Simulation summary

| Compound | Symmetry | Method | Result |
|---|---|---|---|
| ordered LaSe$_{0.5}$S$_{0.5}$ | Pmmn | r²SCAN+rVV10 | energy above hull 9 meV/atom; cohesive energy 5.92 eV/atom; states at Fermi level 0.59 per eV per atom; unenhanced Sommerfeld coefficient 2.76 mJ/(mol K²); density 6.05 g/cm³ |
| CuV$_2$Si$_2$ | P4/mbm | PBEsol+DMFT | electronic heat capacity coefficient γ 21.665 mJ/(mol K²) |
| ScAsS | P21/m | r²SCAN, harmonic, at constant volume | harmonic heat capacity at 298 K by r2SCAN 69.0 J/(mol K) |
| Ba$_6$AgSi$_2$ | Immm | r2SCAN meta-GGA | energy above hull 71 meV/atom; cohesive energy 3.00 eV/atom; states at Fermi level 0.33 per eV per atom; unenhanced Sommerfeld coefficient 6.93 mJ/(mol K²); density 4.27 g/cm³ |